H6 Sr1 Th2 (Immm) by r2SCAN meta-GGA → unit-cell volume 256.5 Å³, number of formula units Z 2
Bi2 Cl1 Se1 (R$\bar{3}$m) by r²SCAN+rVV10 → unit-cell volume (hexagonal axes) 748.1 Å³, number of formula units Z 6, volume per atom 31.17 Å³
Al6 La4 O15 (C2/c) by r2SCAN meta-GGA → unit-cell volume 1352 Å³, number of atoms in the cell 100
Sn1 Sr1 Zn1 (P6$_{3}$/mmc) by DFT (PBEsol) → unit-cell volume 162.7 Å³, number of atoms in the cell 6, volume per atom 27.12 Å³
SnSb2Te3 (P-3m1) by r²SCAN+rVV10 → unit-cell volume (12 atoms) 382.4 Å³
pilsenite (Bi4Te3) (R-3m) by DFT (PBEsol) → unit-cell volume (hexagonal axes) 708.3 Å³, number of formula units Z 3
Hg4 S1 Se3 (Amm2) by r2SCAN meta-GGA → unit-cell volume 482.3 Å³, number of formula units Z 2
AgTaSe3 (Cmcm) by DFT (PBEsol) → unit-cell volume 410.9 Å³, number of atoms in the cell 20
Si3 Ti3 W2 (P6$_{3}$/mcm) by DFT (PBE) → unit-cell volume 245.1 Å³, number of formula units Z 2, volume per atom 15.32 Å³
hexagonal diamond Si (P63/mmc) by PET-OMat-S (machine-learned potential) → unit-cell volume 81.67 Å³, number of atoms in the cell 4, volume per atom 20.42 Å³
Fe3 P1 (Fm$\bar{3}$m) by r2SCAN meta-GGA → unit-cell volume (16 atoms) 171.2 Å³, volume per atom 10.70 Å³
LaTaNbRu3 (I4/mmm) by BEEF-vdW → unit-cell volume 438.6 Å³, number of formula units Z 4, volume per atom 18.27 Å³
Th6MnTl2 (P-62m) by r2SCAN meta-GGA → unit-cell volume 262.6 Å³, number of atoms in the cell 9, volume per atom 29.18 Å³
Au1 Ca1 P1 Sr1 (F$\bar{4}$3m) by rSCAN → unit-cell volume 394.3 Å³, number of formula units Z 4
Bi2 Se6 Te1 (P2$_{1}$) by r²SCAN+rVV10 → unit-cell volume (54 atoms) 1619 Å³
Ag2 Al3 Cu1 (P4/mmm) by vdW-DF3-opt1 → unit-cell volume (Z = 1) 92.06 Å³
Ge2 Hf1 (I4$_{1}$/amd) by r2SCAN meta-GGA → unit-cell volume 427.0 Å³, number of atoms in the cell 24, volume per atom 17.79 Å³
MnCo2Mg3 (P4/mmm) by r2SCAN meta-GGA → unit-cell volume (6 atoms) 96.05 Å³
Pt7Ni4 (P-1) by SevenNet-0 (machine-learned potential) → unit-cell volume 154.5 Å³, number of atoms in the cell 11
Ag1 Cu1 Nb4 (P4mm) by DFT (PBEsol) → unit-cell volume (6 atoms) 99.01 Å³
As2 La6 S1 Se3 (C2) by PET-OMat-S (machine-learned potential) → unit-cell volume 680.6 Å³, number of formula units Z 2
zinc-blende CdS (F-43m) by DFT (PBEsol) → unit-cell volume (8 atoms) 198.4 Å³
Au1 Ge3 Sr1 (I4mm) by r2SCAN meta-GGA → unit-cell volume 216.9 Å³, number of formula units Z 2
Sc20Si12C (P2/m) by r2SCAN meta-GGA → unit-cell volume 631.3 Å³, number of formula units Z 1
C$_{8}$H$_{12}$I$_{2}$Se (C2/c) by r²SCAN+rVV10 → unit-cell volume 1052 Å³, number of atoms in the cell 92
Al1 As1 by SevenNet-0 (machine-learned potential) → unit-cell volume 188.0 Å³, number of formula units Z 4, volume per atom 23.50 Å³
Al3 Ta1 Ti2 (Cmmm) by SOGGA11 → unit-cell volume 201.9 Å³, number of atoms in the cell 12
WC-type NbN (P$\bar{6}$m2) by DFT-LDA → unit-cell volume 21.09 Å³, number of atoms in the cell 2
In2Al (P21/m) by r2SCAN meta-GGA → unit-cell volume (78 atoms) 1803 Å³
Al2 Ca1 S4 (I422) by PET-OMAD-S (machine-learned potential) → unit-cell volume (Z = 2) 296.2 Å³
MgMnGe (P4/nmm) by r2SCAN meta-GGA → unit-cell volume 105.1 Å³, number of formula units Z 2, volume per atom 17.51 Å³
Br1 F2 Rb1 (P6$_{3}$/mmc) by revTPSS → unit-cell volume 225.2 Å³, number of atoms in the cell 8, volume per atom 28.15 Å³